DFT results

Q: What does r2SCAN meta-GGA give for BiTiTeO6 [P-31c, no. 163]?
A: The E above hull is 128 meV per atom, the atomisation energy per atom is 4.72 eV per atom, the calculated density is 6.63 g/cm^3 and the ΔEf with SOC is -1.734 eV per atom.

Q: What does a dielectric-dependent hybrid with spin–orbit coupling give for the interface of CaHfO3 with BaSnxTi1−xO3 (x = 0.75) grown on SrHfO3(001)?
A: The valence band offset (CaHfO3 relative to BaSn0.75Ti0.25O3) is 0.000858 eV, the calculated bandgap of CaHfO3 is 6.54 eV and the calculated bandgap of BaSn0.75Ti0.25O3 is 4.35 eV.

Q: What does r2SCAN+rVV10 give for P63/mmc Ti2AlN(10-10) on P42/mnm GeO2(100) (remark: this method failed a lab check: work of separation)?
A: The interfacial work of separation is 2.69 J m⁻².

Q: What does r2SCAN with HSE06 band edges give for cerium at the magnesium position in Mg3Al2Si3O12 [Ia-3d, no. 230]?
A: The trap level Et − Ev (+1/+2) is 3.12 eV, the trap depth Ec − Et (+1/+2) is 3.94 eV, the trap level Et − Ev (-1/+1) is 6.50 eV and the trap depth Ec − Et (-1/+1) is 0.56 eV.